Calculated properties

1. Ca2AlTiSi2O9F [P1, #1]: r2SCAN average Bader volume of Ca 11.8 Å^3, average Bader volume of Al 3.1 Å^3, average Bader volume of Ti 6.8 Å^3, average Bader volume of Si 2.8 Å^3, average Bader volume of O 14.3 Å^3, average Bader volume of F 11.5 Å^3